DFT results

Al2Ga4As3I3 (space group Cm, no. 8) by rVV10 → conventional cell volume (Z = 2) 703.2 Å³, volume per atom 29.30 Å³
antiperovskite Ba3SnO (space group Pm-3m, no. 221) by DFT (LDA) → conventional cell volume 153.5 Å³, number of atoms in the cell 5, volume per atom 30.69 Å³
NbWGeSi3 (space group Amm2, no. 38) by DFT-PBE → conventional cell volume (12 atoms) 175.9 Å³, volume per atom 14.66 Å³
oP10-CrB4 by DFT-HSE06 → conventional cell volume 71.59 Å³, number of formula units Z 2
zinc blende AlSb by DFT-PBE → conventional cell volume (Z = 4) 242.1 Å³, volume per atom 30.26 Å³
Pd2InSn (space group P4/mmm, no. 123) by N12 → conventional cell volume 71.12 Å³, number of atoms in the cell 4
KNb3O8 (space group Cmcm, no. 63) by r²SCAN+rVV10 → conventional cell volume 714.7 Å³, number of atoms in the cell 48
Sc6Mg2O (space group P-3m1, no. 164) by DFT-r2SCAN → conventional cell volume (9 atoms) 189.2 Å³
HgWO4 (space group I4_1/a, no. 88) by DFT-r2SCAN → conventional cell volume 313.4 Å³, number of atoms in the cell 24
Cs2BeO2 (space group C2/m, no. 12) by MACE-MPA-0 (machine-learned potential) → conventional cell volume (Z = 4) 489.0 Å³, volume per atom 24.45 Å³
EuI2 (space group Pnma, no. 62) by DFT-PBEsol → conventional cell volume (12 atoms) 470.6 Å³
Sr2AlO3Br (space group P4/nmm, no. 129) by DFT-r2SCAN → conventional cell volume (14 atoms) 230.3 Å³, volume per atom 16.45 Å³
Na2SiN2 (space group C2/m, no. 12) by DFT (LDA) → conventional cell volume (10 atoms) 145.4 Å³, volume per atom 14.54 Å³
La3Y2GaO9 (space group P3m1, no. 156) by DFT-r2SCAN → conventional cell volume (Z = 1) 215.8 Å³
SrAg2Sn2 (space group Pmmn) by DFT-HSE06 → conventional cell volume 257.7 Å³, number of atoms in the cell 10
Ca2SiF8 (space group C2/m, no. 12) by SCAN+rVV10 → conventional cell volume (Z = 2) 265.7 Å³, volume per atom 12.08 Å³